compound	symmetry	method	result
tetragonal PdPr2BaO5	P4/mbm	r²SCAN	O 2p orbital occupancy per atom 5.0; O 2p-band center vs. VBM (occupied states) -2.34 eV
cubic BiSb4S8	F-43m	r²SCAN+rVV10	Bi 6s orbital occupancy per atom 1.9; barycentre of the filled part of the Bi 6s band referenced to the Fermi energy -10.59 eV; Bi 6p orbital occupancy per atom 2.2; Sb 5s orbital occupancy per atom 1.9; barycentre of the filled part of the Sb 5s band referenced to the Fermi energy -8.15 eV; Sb 5p orbital occupancy per atom 2.3
NiRh2Ir9	P4/mmm	r²SCAN	Ni 3d orbital occupancy per atom 8.7; barycentre of the filled part of the Ni 3d band referenced to the Fermi energy -2.40 eV; Rh 4d orbital occupancy per atom 8.1; barycentre of the filled part of the Rh 4d band referenced to the Fermi energy -3.65 eV; Ir 5d orbital occupancy per atom 7.8; barycentre of the filled part of the Ir 5d band referenced to the Fermi energy -3.78 eV
monoclinic ScNaRbF5	C2/c	r²SCAN	Rb 4p orbital occupancy per atom 6.0; Rb 4p-band center vs. VBM (occupied states) -6.51 eV; Sc 3d orbital occupancy per atom 1.0; Sc 3d-band center vs. VBM (occupied states) -1.71 eV; F 2p orbital occupancy per atom 5.7; F 2p-band center vs. VBM (occupied states) -0.95 eV